First-principles data

[r²SCAN] Zr2Co (101) (space group I4/mcm), top layer Zr, then Co: moment within spheres of topmost atoms (Co) = 1.15 μB
[r²SCAN] Sr3IrO6 (010) (space group P21/c), top layer O, then O and SrO: moment within spheres of topmost atoms (Ir) = 1.01 μB
[r²SCAN+rVV10] Eu3As2S8 (01-12) (space group R-3c), top layer 2 S, then Eu: moment within spheres of topmost atoms (Eu) = 6.76 μB
[r²SCAN] Ba3FeIr2O9 (space group P63/mmc), (10-10) surface, ending in half a plane of Ba2Fe2 over O: moment within spheres of topmost atoms (Fe) = 2.49 μB
[r²SCAN+U] Mg4W2O9 (100) (space group C2/c), top layer Mg2O, then 2 O and W2O2: moment within spheres of topmost atoms (W) = 0.39 μB
[r²SCAN] Sc2MgTi (101) (space group P4/mmm), top layer a half layer of Ti, then Sc: moment within spheres of topmost atoms (Ti) = 1.48 μB
[r²SCAN] Cu3SnF8 (space group C222), (101) surface, ending in CuF2 over CuSnF4: moment within spheres of topmost atoms (Cu) = 0.56 μB
[r²SCAN+U] NiCrO4 (nickel chromate) (space group Cmcm), (110) surface, top layer O, then Cr and 2 O: moment within spheres of topmost atoms (Ni) = 1.63 μB
[r²SCAN+U] monoclinic double perovskite Sr2NiTeO6 (001), top layer a half layer of Ni, then O: moment within spheres of topmost atoms (Ni) = 1.52 μB
[r²SCAN] GdCu2O4 (110) (space group C2/c), top layer a half layer of Cu, then GdO: moment within spheres of topmost atoms (Gd) = 6.76 μB, moment within spheres of topmost atoms (Cu) = 0.28 μB
[r²SCAN+rVV10] AgCrP2S6 (space group P2/c), (010) surface, ending in Ag over 2 S: moment within spheres of topmost atoms (Cr) = 2.71 μB